Computed values

Crystal	Space group	Functional	Result
trigonal barium bismuth oxide (BaBi₂O₆)	P3̄1m, No. 162	HSE06	conventional cell volume (9 atoms) 155.8 Å³
hexagonal niobium molybdenum nitride (NbMoN₂)	P6̄m2, No. 187	SevenNet-0 (machine-learned potential)	conventional cell volume (4 atoms) 43.06 Å³; volume per atom 10.77 Å³
hexagonal Zr₅W intermetallic	P6̄m2, No. 187	r2SCAN+rVV10	conventional cell volume (Z = 1) 132.5 Å³; volume per atom 22.08 Å³
orthorhombic Cs₃ClF₆	Immm, No. 71	r²SCAN	conventional cell volume 454.0 Å³; number of atoms in the cell 20
rhombohedral KSbTe₂	R3m, No. 160	r²SCAN	conventional cell volume (hexagonal axes, Z = 3) 432.7 Å³
tetragonal Ta₄MoFe intermetallic	P4/mmm, No. 123	r²SCAN	conventional cell volume (Z = 1) 98.22 Å³
Ir5Pt	Cmmm	SevenNet-l3i5 (machine-learned potential)	conventional cell volume (12 atoms) 177.1 Å³
trigonal ordered As₀.₅P₁.₅Ga₀.₅Al₀.₅	P3m1, No. 156	PET-OMat-S (machine-learned potential)	conventional cell volume 134.8 Å³; number of atoms in the cell 6
hexagonal Mg₃Pt intermetallic	P6₃cm, No. 185	r²SCAN	conventional cell volume 451.0 Å³; number of formula units Z 6
rhombohedral Ni₂Cu₄Al intermetallic	R3m, No. 160	EAM (force field)	conventional cell volume (hexagonal axes, 21 atoms) 254.8 Å³; volume per atom 12.13 Å³
orthorhombic indium gallium rhodium oxide (In₁₂Ga₄Rh₂O₁₅)	Pmn2₁, No. 31	r²SCAN	conventional cell volume 989.3 Å³; number of formula units Z 2; volume per atom 14.99 Å³
TaRuP2	Pmm2	PBEsol	conventional cell volume (4 atoms) 56.73 Å³; volume per atom 14.18 Å³
tetragonal Sm₃Si₆N₁₁	P4bm, No. 100	r²SCAN	conventional cell volume 486.0 Å³; number of atoms in the cell 40
GeHf2O6	C222	MACE-MPA-0+D3(BJ) (machine-learned potential)	conventional cell volume 394.7 Å³; number of formula units Z 2; volume per atom 21.93 Å³
orthorhombic lithium aluminum arsenide (Li₃AlAs₂)	Ibam, No. 72	r2SCAN+rVV10	conventional cell volume (24 atoms) 422.6 Å³
Zr5Zn	P-62m	PET-OMAD-S (machine-learned potential)	conventional cell volume (Z = 1) 125.2 Å³